1. Ta in Fm-3m: DFT-LDA unit cell volume 70.93 Å³, number of atoms in the cell 4
2. Si2BON3 in #31: r2SCAN meta-GGA unit cell volume (Z = 4) 349.4 Å³
3. Mo3Ru4Al in #65: SevenNet-0 (machine-learned potential) unit cell volume (Z = 2) 236.8 Å³
4. YScAs2 in #166: DFT (PBEsol) unit cell volume (hexagonal axes, 12 atoms) 261.1 Å³
5. cubic double perovskite Sr2MnWO6 in Fm-3m: r2SCAN meta-GGA unit cell volume (40 atoms) 521.6 Å³
6. Pb2TiO5 in #46: r2SCAN+rVV10 unit cell volume (64 atoms) 865.3 Å³
7. KYIn2Br6 in R3: HISS+SOC unit cell volume (hexagonal axes, 30 atoms) 1165 Å³, volume per atom 38.82 Å³
8. Ta2NbMoCo12 in #44: MACE-MPA-0 (machine-learned potential) unit cell volume 385.6 Å³, number of formula units Z 2